Calculated properties

- SnGe<sub>7</sub>Si<sub>4</sub> in #1: DFT (PBEsol) volume of the unit cell (12 atoms) 271.6 Å³
- TiNbSi4 in F222: PET-OMAD-S (machine-learned potential) volume of the unit cell 339.0 Å³, number of atoms in the cell 24, volume per atom 14.13 Å³
- IrS2 in P42/mnm: PET-MAD-S 1.6 (machine-learned potential) volume of the unit cell 105.7 Å³, number of formula units Z 2
- Pb<sub>2</sub>CdTe<sub>3</sub> (lead cadmium telluride) in #164: DFT (PBEsol) volume of the unit cell 187.2 Å³, number of atoms in the cell 6
- intermetallic TaPt in #123: r2SCAN+SOC volume of the unit cell 32.18 Å³, number of formula units Z 1, volume per atom 16.09 Å³
- MnFe4Ru7Ga4 in P-43m: r2SCAN meta-GGA volume of the unit cell (Z = 1) 212.5 Å³, volume per atom 13.28 Å³
- Cs<sub>2</sub>GeSi in #120: r2SCAN meta-GGA volume of the unit cell 2460 Å³, number of formula units Z 16
- AgRb<sub>5</sub>O<sub>2</sub>S in #123: MS0 volume of the unit cell (9 atoms) 289.7 Å³
- Ta in Im-3m: MS-PBEl volume of the unit cell 35.52 Å³, number of atoms in the cell 2
- MoTiTe<sub>4</sub> (molybdenum titanium telluride) in #164: rev-vdW-DF2 volume of the unit cell (Z = 1) 155.8 Å³
- Hg<sub>4</sub>SSe<sub>2</sub>Te in #10: HSE06 hybrid DFT volume of the unit cell 192.2 Å³, number of formula units Z 1
- Cr2MnF12 in I-42d: PBE+U volume of the unit cell 927.0 Å³, number of formula units Z 4
- Sn<sub>2</sub>Ga<sub>2</sub>Zn<sub>2</sub>Sb<sub>5</sub>P in #5: HSE06 hybrid DFT volume of the unit cell 701.1 Å³, number of formula units Z 2
- intermetallic ZrTiPt in #129: HSE06 hybrid DFT volume of the unit cell 107.2 Å³, number of formula units Z 2
- LaRh2Zn3 in P6/mmm: r2SCAN meta-GGA volume of the unit cell 104.6 Å³, number of formula units Z 1
- In<sub>2</sub>PI in #187: rev-vdW-DF2 volume of the unit cell 304.0 Å³, number of formula units Z 2
- BaSrCa2Cu in P4/mmm: PET-OMat-S (machine-learned potential) volume of the unit cell (5 atoms) 210.3 Å³
- CsRbSnF<sub>6</sub> (cesium rubidium tin fluoride) in #149: SevenNet-l3i5 (machine-learned potential) volume of the unit cell (9 atoms) 225.2 Å³
- LaCu<sub>2</sub>Zn<sub>2</sub>B (lanthanum copper zinc boride) in #123: HSE06 hybrid DFT volume of the unit cell 96.67 Å³, number of formula units Z 1
- alpha-quartz GeO<sub>2</sub>: rigid-ion Morse (force field) volume of the unit cell 149.6 Å³, number of atoms in the cell 9
- ordered Sn<sub>0.25</sub>Ge<sub>0.75</sub>O<sub>2</sub> in #12: rigid-ion Morse (force field) volume of the unit cell (24 atoms) 240.0 Å³
- Cd<sub>2</sub>Cu<sub>2</sub>Cs<sub>2</sub>SeS<sub>3</sub> in #8: HSE06 hybrid DFT volume of the unit cell 576.6 Å³, number of atoms in the cell 20, volume per atom 28.83 Å³
- Al<sub>2</sub>GaInBSb<sub>5</sub> in #8: DFT (PBEsol) volume of the unit cell (Z = 2) 550.2 Å³
- intermetallic TiPd<sub>5</sub> in #65: r2SCAN meta-GGA volume of the unit cell 178.1 Å³, number of atoms in the cell 12
- B2 ScPt in Pm-3m: optB86b-vdW volume of the unit cell (Z = 1) 35.30 Å³
- ZnWS4 in P2/c: PET-OMAD-S (machine-learned potential) volume of the unit cell 250.1 Å³, number of formula units Z 2
- BeAu2 in I4/mmm: PET-OMat-S (machine-learned potential) volume of the unit cell (Z = 2) 87.35 Å³
- Ba2SiS4 in Ama2: MACE-MPA-0 (machine-learned potential) volume of the unit cell 824.8 Å³, number of formula units Z 4
- CdAlSbS in R3m: MACE-MPA-0 (machine-learned potential) volume of the unit cell (hexagonal axes, Z = 3) 334.5 Å³, volume per atom 27.87 Å³
- NO<sub>2</sub> in #2: rev-vdW-DF2 volume of the unit cell (Z = 8) 295.2 Å³, volume per atom 12.30 Å³
- Ba<sub>3</sub>Pb<sub>2</sub>SnS<sub>6</sub> (barium lead tin sulfide) in #5: r2SCAN meta-GGA volume of the unit cell (24 atoms) 723.8 Å³, volume per atom 30.16 Å³
- Sn3Si5 in R3m: HSE06 hybrid DFT volume of the unit cell (hexagonal axes) 606.6 Å³, number of formula units Z 3